DFT results

According to r2SCAN+U, AgMn(SO4)2 (space group C2/m) has a silver electric field gradient (V_zz) of -4.94 ×10²¹ V/m², an asymmetry parameter of the electric field gradient at Ag of 0.49, a manganese electric field gradient (V_zz) of 5.61 ×10²¹ V/m², an asymmetry parameter of the electric field gradient at Mn of 0.05, an absolute value of eQV_zz/h at the manganese nucleus of 44.7 MHz and a highest pure quadrupole resonance frequency of manganese of 13.4 MHz.
At the r2SCAN+U level, TlVW2O8 (space group P-3m1) shows a thallium electric field gradient (V_zz) of -8.85 ×10²¹ V/m², an asymmetry parameter of the electric field gradient at Tl of 0.00, a vanadium electric field gradient (V_zz) of 7.93 ×10²¹ V/m², an asymmetry parameter of the electric field gradient at V of 0.07, an absolute value of eQV_zz/h at the vanadium nucleus of 9.98 MHz and a highest pure quadrupole resonance frequency of vanadium of 2.14 MHz.